{"compound": "Ga2GeO5", "space_group": "Pnnm", "system": "Sn substituting for Ga (6-fold site), 1 in 8", "method": "LDA", "remark": "doubtful: it includes the strain energy of another functional's geometry", "substitutional energy [eV]": 2.3}
{"compound": "HfSn2SiO8", "space_group": "I-4m2", "method": "r²SCAN", "lowest zone-center optical phonon frequency (negative if imaginary) [cm⁻¹]": 89.24, "Tr(κL)/3 at 300 K [W/m-K]": 2.354, "lattice thermal conductivity κ⊥ (normal to c) at 300 K [W/m-K]": 2.448, "lattice contribution to the c-axis thermal conductivity at 300 K [W/m-K]": 2.166, "orientation-averaged phonon thermal conductivity at 300 K for isotopically pure material [W/m-K]": 2.358}
{"compound": "NaErO2", "space_group": "C2/c", "system": "Na monovacancy (V(Na)), site 4e at 0 0.06 0.25, in the growth that favours it most", "method": "r2SCAN with HSE06 band edges", "remark": "further charges may be stable", "defect formation enthalpy with the Fermi energy at midgap [eV]": 0.31}
{"compound": "ScRh2NiB", "space_group": "P4/mmm", "system": "+3% biaxial strain in the (110) plane", "method": "rev-vdW-DF2", "N(E) within ~0.2 eV of EF [states/eV per atom]": 0.069, "energy relative to the unstrained structure [meV/atom]": 22.76, "half-trace of the in-plane stress tensor (compression negative) [GPa]": 9.150}
{"compound": "CaZnGa6", "space_group": "P4/mmm", "method": "r²SCAN", "Ca 3d partial density of states at the Fermi level per eV per Ca atom": 0.17, "Zn 3d partial density of states at the Fermi level per eV per Zn atom": 0.008, "Ga 4s partial density of states at the Fermi level per eV per Ga atom": 0.055, "Ga 4p partial density of states at the Fermi level per eV per Ga atom": 0.19}
{"compound": "Eu3In2O7", "space_group": "Cmc21", "method": "HSE06", "computed bandgap energy [eV]": 0.0}
{"compound": "CaAl2Se2S2", "space_group": "Cccm", "method": "r²SCAN", "shear modulus G [GPa]": 22.2, "Young modulus [GPa]": 56.4, "negative ratio of transverse to axial strain": 0.27, "crystallographic density Dx [g/cm³]": 3.16, "bulk modulus of elasticity [GPa]": 38.8, "universal anisotropy": 1.9}
{"compound": "Cs2Li2TiO4", "space_group": "P-1", "method": "r²SCAN", "stiffness coefficient c45 [GPa]": -1.6, "stiffness coefficient c46 [GPa]": 0.8, "stiffness coefficient c56 [GPa]": -5.7}